We ran DFT-r2SCAN on orthorhombic Sc₃Mg₂Ni₂ (space group Cmmm, No. 65) and found that its elastic constant C44 is 39.4 GPa, its elastic constant C55 is 47.8 GPa and its elastic constant C66 is 55.7 GPa.

When Zn7(SO4)2(OH)10 (space group P-1) is calculated with DFT-r2SCAN, the elastic constant C44 is 31.8 GPa, the elastic constant C55 is 25.7 GPa, the elastic constant C66 is 21.7 GPa, the elastic constant C14 is -8.2 GPa, the elastic constant C15 is 6.4 GPa and the elastic constant C16 is 5.7 GPa.

We ran r²SCAN+U on monoclinic MgNb₂V₂O₈ (space group C2, No. 5) and found that its elastic constant C44 is 29.1 GPa, its elastic constant C55 is 53.1 GPa, its elastic constant C66 is 39.7 GPa, its elastic constant C15 is -7.3 GPa, its elastic constant C25 is -6.3 GPa and its elastic constant C35 is -9.7 GPa.

When Ca3Zn2Ge2 (space group C2/m) is calculated with DFT-r2SCAN, the elastic constant C44 is 39.9 GPa, the elastic constant C55 is 32.1 GPa, the elastic constant C66 is 34.7 GPa, the elastic constant C15 is 17.5 GPa, the elastic constant C25 is -4.9 GPa and the elastic constant C35 is 17.5 GPa.

We ran DFT-r2SCAN on BaAuInSn2 (space group I4mm) and found that its elastic constant C11 is 73.2 GPa, its elastic constant C12 is 43.1 GPa, its elastic constant C13 is 46.2 GPa, its elastic constant C33 is 76.8 GPa, its elastic constant C44 is 29.4 GPa and its elastic constant C66 is 23.4 GPa.

When tetragonal Ba₂Nb₅O₉ (space group P4/mmm, No. 123) is calculated with DFT-r2SCAN, the elastic constant C11 is 417 GPa, the elastic constant C12 is 96.6 GPa, the elastic constant C13 is 103 GPa, the elastic constant C33 is 317 GPa, the elastic constant C44 is 97.5 GPa and the elastic constant C66 is 110 GPa.

When orthorhombic MgGaF₅ (space group P2₁2₁2₁, No. 19) is calculated with DFT-r2SCAN, the elastic constant C11 is 116 GPa, the elastic constant C12 is 57.3 GPa, the elastic constant C13 is 37.7 GPa, the elastic constant C22 is 129 GPa, the elastic constant C23 is 40.7 GPa and the elastic constant C33 is 148 GPa.

When monoclinic Sc₄Ni₂InSi₄ (space group C2/m, No. 12) is calculated with DFT-r2SCAN, the elastic constant C11 is 240 GPa, the elastic constant C12 is 68.7 GPa, the elastic constant C13 is 42.4 GPa, the elastic constant C22 is 194 GPa, the elastic constant C23 is 91.0 GPa and the elastic constant C33 is 217 GPa.